Computed values

Formula; Space group; Theory; Result
Ag3MnSe4; I-42m; r2SCAN+rVV10; "volume of the conventional unit cell 394.9 Å³; number of atoms in the cell 16"
LiPrPtSn; P63mc; r²SCAN; "volume of the conventional unit cell 174.0 Å³; number of formula units Z 2"
In2SnO5; Cmcm; GGA-PBEsol; "unit cell volume 454.6 Å³; number of formula units Z 4; volume per atom 14.20 Å³"
C11H16ClN5O2; Cc; r2SCAN+rVV10; "unit cell volume 1201 Å³; number of formula units Z 4"
In6P5Sb; Cm; GGA-PBEsol; cell volume V (24 atoms) 642.9 Å³
C6H15N3O10P2; P2_1; r2SCAN+rVV10; "unit cell volume 642.2 Å³; number of formula units Z 2"
La2InGa3Al4; Amm2; r²SCAN; cell volume V (20 atoms) 426.1 Å³
CsRbAu2SSe; Pm; HSE; conventional cell volume (6 atoms) 232.3 Å³
In5Sb; Cmmm; r²SCAN; unit-cell volume (Z = 2) 328.3 Å³
Pb6C5Ge; P3m1; rVV10; "unit cell volume 261.9 Å³; number of atoms in the cell 12"
YAu3Si2; P6/mmm; GGA-PBEsol; "volume of the conventional unit cell 111.3 Å³; number of atoms in the cell 6; volume per atom 18.54 Å³"
Zr9Al4O3; P6_3/mmc; r²SCAN; unit cell volume (32 atoms) 541.4 Å³
MgCu3S2Se2; P3m1; GGA-PBEsol; "unit cell volume (8 atoms) 156.3 Å³; volume per atom 19.54 Å³"
LiEu2AlO4; P2_1/m; GGA-PBE; volume of the conventional unit cell (16 atoms) 209.8 Å³
Ba2InO3Cl; P4/nmm; GGA-PBEsol; volume of the conventional unit cell (Z = 2) 263.9 Å³
Zn2SeS; P2; GGA-PBEsol; "volume of the conventional unit cell 224.3 Å³; number of formula units Z 3"